DFT results

tetraberyllium boride (Be4B) in P4/nmm | GGA-PBE | volume of the unit cell (Z = 2): 78.50 Å³ | volume per atom: 7.850 Å³
ZrSi3O8 in Fmm2 | SevenNet-l3i5 (machine-learned potential) | volume of the unit cell: 1008 Å³ | number of atoms in the cell: 48 | volume per atom: 21.01 Å³